Calculated properties

compound; space group; case; method; result
tetragonal La2O; P4/mmm; -; r²SCAN; phonon-limited resistivity at 300 K along the most conductive direction (r2SCAN, with any spin-orbit correction) 52.62 micro-ohm cm
cubic V2MoTc; Fm-3m; spin-orbit: if heavy; r²SCAN; "phonon-limited resistivity at 300 K along the most conductive direction (r2SCAN, with any spin-orbit correction) 5.72 micro-ohm cm; resistivity anisotropy ρ_max/ρ_min (r2SCAN, with any spin-orbit correction) 1.00; phonon-limited resistivity at 77 K from the Ziman formula (r2SCAN, including any spin-orbit correction) 0.49 micro-ohm cm; r2SCAN phonon-limited temperature coefficient of resistivity α at 300 K with any correction for spin-orbit coupling 0.399 % per K; electron Drude lifetime τD at T = 300 K from r2SCAN, with spin–orbit correction if any 15.7 fs; ħω_p (r2SCAN, incl. any SOC correction) 7.39 eV"